DFT results

crystal & symmetry & system & theory & remark & result & observed \\
\hline
orthorhombic MgAg$_2$Ga$_3$ & No. 26 & - & r²SCAN & - & Ag 4d PDOS at E$_F$ (states/eV/Ag atom) 0.058; Ga 4s PDOS at E$_F$ (states/eV/Ga atom) 0.14; Ga 4p PDOS at E$_F$ (states/eV/Ga atom) 0.32 & - \\
Al$_{2.5}$In$_{1.5}$C$_3$ & No. 166 & random alloy & r²SCAN & - & average Al–C bond length 2.09 Å; average In–C bond length 2.27 Å & - \\
tetragonal LaPd$_4$Bi$_4$ & No. 87 & - & r2SCAN+rVV10 & - & E$_{form}$ -0.5 eV/atom & - \\
rhombohedral Na$_2$TaBiO$_6$ & No. 146 & +0.8% biaxial strain in the (10-10) plane & DFT-LDA & - & theoretical minimum vertical band gap 1.653 eV & - \\
Sr3GeP4 & Pnma & - & r2SCAN+rVV10 & - & average QTAIM charge of Sr 1.43 e; average QTAIM charge of Ge 0.57 e; average QTAIM charge of P -1.21 e & - \\
cubic MnNi$_2$Al & No. 225 & - & vdW-DF2 & - & lowest zone-center optical phonon frequency (negative if imaginary) 147.6 1/cm & - \\
rhombohedral LaMg$_3$Bi$_3$ & No. 148 & holes & r2SCAN with spin–orbit coupling & The undoped crystal's own electrons and holes change the coefficient by 10 μV/K or more up to 10¹⁸ per cm³ at 600 K and up to 10¹⁹ at 900 K, and the second set's often at heavier doping and lower temperature too. Those values hang on the gap, and on giving electrons and holes the same relaxation time. r2SCAN usually makes a gap too narrow. HSE06 gives these bands a gap of 0.48 eV & Seebeck coefficient (1e+18 cm⁻³ doping, 300 K) 437 μV/K; Seebeck coefficient (1e+19 cm⁻³ doping, 300 K) 243 μV/K; Seebeck coefficient (1e+20 cm⁻³ doping, 300 K) 82 μV/K; Seebeck coefficient (1e+21 cm⁻³ doping, 300 K) 22 μV/K & - \\
germanium(110) [Fd$\bar{3}$m] with a cadmium sulfide (110) [F$\bar{4}$3m] overlayer & - & - & HSE & this method missed its lab check & conduction band offset E$_c$(CdS) − E$_c$(Ge) -0.50 eV & the interface of Ge with CdS: conduction band offset = 0 eV (in size, amorphous Ge on cleaved CdS, photoemission) \\
tetragonal CrTaO$_4$ & No. 109 & - & r2SCAN+U & - & E_above_hull 0.0 meV atom⁻¹; mass density 7.54 g cm⁻³; formation energy E$_f$ calculated with spin–orbit coupling (SOC) -2.873 eV/atom & - \\
monoclinic Sr$_2$AgBiO$_6$ & No. 14 & - & r²SCAN & - & E_above_hull 46 meV atom⁻¹; E$_{coh}$ 4.26 eV/atom; mass density 6.52 g cm⁻³; formation energy E$_f$ calculated with spin–orbit coupling (SOC) -1.642 eV/atom & - \\
rhombohedral In$_5$As$_4$Sb & No. 160 & - & PET-OMAD-S (machine-learned potential) & - & lowest zone-center optical phonon frequency (negative if imaginary) 27.50 1/cm & - \\
orthorhombic BaS$_2$ & No. 71 & +2.4% biaxial strain in the (010) plane & HSE & - & theoretical minimum vertical band gap 2.445 eV; total energy per atom referenced to zero strain 5.767 meV atom⁻¹; direction-averaged in-plane stress σ$_{ip}$ (positive for tension) 1.272 GPa & - \\
zirconium diboride (10$\bar{1}$1) [P6/mmm] contact to lanthanum oxide (01$\bar{1}$1) [P$\bar{3}$m1] & - & - & r2SCAN+rVV10 with HSE06 band edges & this method failed a lab check: a barrier's change between two metals on one substrate & Φ$_{Bn}$ 1.69 eV; Φ$_{Bp}$ 3.59 eV & - \\
orthorhombic TiNbZnIn & No. 47 & - & r²SCAN & - & real part of the dielectric function at 633 nm 1.8; imaginary permittivity ε″ at 633 nm 18 & - \\
cubic TaZn$_7$ & No. 225 & - & HSE & doubtful: it includes the strain energy of another functional's geometry & E$_{form}$ 0.0 eV/atom & - \\
Rh(001) on AlF3(01−12) (rhombohedral trifluoride structure) & - & - & r2SCAN+rVV10 & this method failed a lab check: a work of adhesion's change between two substrates & work of separation 0.510 J/m²; work of adhesion (limited to the metal's work of cohesion) 0.508 J/m²; equilibrium contact angle 147 deg & - \\
monoclinic MoSn$_3$S$_4$Se$_4$ & No. 6 & - & rev-vdW-DF2 & - & volume 24 Å3/atom & - \\
tetragonal In$_2$GeTe$_4$ & No. 82 & - & r2SCAN with spin–orbit coupling & The undoped crystal's own electrons and holes change the coefficient by 10 μV/K or more up to 10¹⁸ per cm³ at 600 K and up to 10¹⁹ at 900 K, and the second set's often at heavier doping and lower temperature too. Those values, of which some even have their sign reversed, hang on the gap, and on giving electrons and holes the same relaxation time. r2SCAN usually makes a gap too narrow. HSE06 gives these bands a gap of 0.99 eV & undoped conductivity σ along lattice vector a divided by scattering time τ at 600 K 0.015 ×10¹⁸ per Ω m s; undoped conductivity σ along lattice vector a divided by scattering time τ at 900 K 0.29 ×10¹⁸ per Ω m s; undoped electrical conductivity over relaxation time along the c axis at 600 K 0.0072 ×10¹⁸ per Ω m s; undoped electrical conductivity over relaxation time along the c axis at 900 K 0.13 ×10¹⁸ per Ω m s & - \\
orthorhombic Y$_3$AuAl$_3$ & No. 63 & - & r²SCAN & - & E$_{form}$ -0.6 eV/atom & - \\
Y2HfP3 & P-3m1 & - & r²SCAN & - & G 75.8 GPa; tensile modulus 185 GPa; Poisson's ratio ν 0.22; mass density 5.94 g cm⁻³; bulk modulus 109 GPa; universal anisotropy index A^U 0.54 & - \\
monoclinic Ni$_6$Si$_5$ & No. 11 & - & r²SCAN & - & G 75.3 GPa; tensile modulus 198 GPa; Poisson's ratio ν 0.31; mass density 6.22 g cm⁻³; bulk modulus 171 GPa; universal anisotropy index A^U 3.1 & - \\
cubic Y$_4$RuAg & No. 216 & - & r²SCAN & - & V$_{zz}$(Ru) 5.38 ×10²¹ V/m²; EFG asymmetry parameter η at the Ru site 0.00; unsigned quadrupole coupling constant (QCC) of Ru 59.8 MHz; highest zero-field quadrupole resonance frequency of the Ru nuclei 17.9 MHz; V$_{zz}$(Ag) -2.65 ×10²¹ V/m²; EFG asymmetry parameter η at the Ag site 0.00 & - \\
ZnGa3As4 & I-42m & - & r²SCAN & - & unsigned quadrupole coupling constant (QCC) of As 40.1 MHz; highest zero-field quadrupole resonance frequency of the As nuclei 20.1 MHz & - \\
trigonal ZnAlBiTe & No. 156 & - & r2SCAN+rVV10 & - & theoretical energy band gap 0.8 eV & - \\